Calculated properties

[GW (G0W0 from r2SCAN)] RbKGa2H4 (Amm2): theoretical bandgap = 2.2 eV
[r2SCANh] Mg₁₆Ti₃Si₅O₃₂ (Pm): theoretical bandgap = 6.0 eV
[HSE06] GaTeCl (Pnnm): theoretical bandgap = 3.1 eV
[QSGW] RbSbO₃ (Cmmm): theoretical bandgap = 3.4 eV
[LDA] AlB2-type HfB2 (P6/mmm), at 10 GPa: theoretical bandgap = 0.0 eV; vs measured: HfB2 (P6/mmm) at ambient pressure: band gap 0 eV (a metal, no gap)
[rev-vdW-DF2] rock-salt lanthanum monotelluride: theoretical bandgap = 0.0 eV; vs measured: band gap 0 eV (NaCl type, a metal, no gap)
[HSEsol] Cs₂GaH₃ (Cmcm): theoretical bandgap = 1.5 eV
[HSE06] AgBiO2 (P21/m): theoretical bandgap = 2.2 eV
[rSCAN] gallium arsenide (GaAs), -2.4% uniaxial deformation along [110]: theoretical bandgap = 0.9 eV; vs measured: unstrained GaAs (sphalerite, F-43m): band gap 1.42 eV (298 K)
[PBE] tetragonal diplatinum silicide, ε_biax = -1% in the (001) plane: theoretical bandgap = 0.0 eV
[r2SCAN+rVV10] Hf₄Al₁₁Si (Pmmm): theoretical bandgap = 0.0 eV
[HSE06] Pd₂SeS₃ (P1): theoretical bandgap = 1.4 eV
[r2SCAN+rVV10] LuAlN₂ (P3m1): theoretical bandgap = 3.0 eV
[r2SCAN+U] SrMnIrO₆ (P312): theoretical bandgap = 0.6 eV
[HSE06] sodium selenate (Na₂SeO₄) (Fddd): theoretical bandgap = 5.7 eV
[r2SCAN] Sr₃Mn₂As₂F₄ (R3̄m): theoretical bandgap = 0.7 eV